Calculated properties

compound & symmetry & system & functional & remark & result \\
\hline
trigonal KTlHfF$_{6}$ & P-31c & - & r2SCAN & - & energy above hull 44 meV/atom; cohesive energy 5.02 eV/atom; density 5.02 g/cm³; formation energy with spin-orbit coupling -3.376 eV/atom \\
orthorhombic Na$_{2}$Ti$_{2}$NbTe$_{5}$ & Pmm2 & - & r2SCAN & - & energy of formation -0.84 eV per atom \\
YbZnSn & P63mc & electrons & r2SCAN with spin–orbit coupling & The undoped crystal's own electrons and holes change the coefficient by 10 μV/K or more up to 10²¹ per cm³ at 300 K, up to 10²¹ at 600 K and up to 10²¹ at 900 K, and the second set's often at heavier doping and lower temperature too. Those values hang on the overlap, and on giving electrons and holes the same relaxation time. r2SCAN can close a real gap & Seebeck coefficient at 300 K (doping 1e+18 per cm³) -58 μV/K; Seebeck coefficient at 300 K (doping 1e+19 per cm³) -57 μV/K; Seebeck coefficient at 300 K (doping 1e+20 per cm³) -56 μV/K; Seebeck coefficient at 300 K (doping 1e+21 per cm³) -44 μV/K \\
monoclinic CuGa$_{5}$ & P2$_{1}$/m & - & r2SCAN & - & interband ε2 (0.5 eV) 140; interband ε2 (0.75 eV) 98; interband ε2 (1 eV) 54; interband ε2 (1.25 eV) 44; interband ε2 (1.5 eV) 44; interband ε2 (2 eV) 34 \\
orthorhombic CoPd$_{5}$ & Cmmm & under 7.5 GPa pressure & PET-OMat-S (machine-learned potential) & - & volume 14.1 Å³ per atom \\
wurtz-stannite copper zinc silicon sulfide & - & point defect Al$_\text{Zn}$ & DD-RSH-CAM & further charges may be stable & transition level above valence band (+1/0) 2.75 eV; transition level below conduction band (+1/0) 0.55 eV \\
orthorhombic Ca$_{2}$BiVO$_{6}$ & Cmc2$_{1}$ & point defect H$_\text{i}$, optimal growth conditions for forming the defect & r2SCAN with HSE06 band edges & further charges may be stable & formation energy with Fermi level in mid gap 1.03 eV \\
cubic In$_{3}$Te$_{4}$ & P-43m & - & r2SCAN+rVV10 & - & shear modulus 2.6 GPa; Young's modulus 7.5 GPa; Poisson ratio 0.44; density 5.51 g/cm³; hydrostatic bulk modulus 19.6 GPa; universal anisotropy index 0.00 \\
Pca2$_{1}$ hafnium oxide (210) deposited on Ibam silicon diselenide (100) & - & - & r2SCAN+rVV10 & - & work of separation 0.272 J/m²; shortest distance across 2.79 Å; interface dipole 0.299 eV \\
UNiP2 & P4/nmm & +0.5% biaxial strain in the (001) plane & PBEsol & - & net moment 0.27 μB per atom \\
orthorhombic SrRuGa$_{4}$ & Pmma & - & r2SCAN & - & states at the Fermi level per eV per atom of its element (Sr 4d) 0.33; states at the Fermi level per eV per atom of its element (Ru 4d) 0.78; states at the Fermi level per eV per atom of its element (Ga 4s) 0.037; states at the Fermi level per eV per atom of its element (Ga 4p) 0.34 \\
orthorhombic SmMnB$_{4}$ & Pbam & - & r2SCAN & - & bulk modulus 179 GPa \\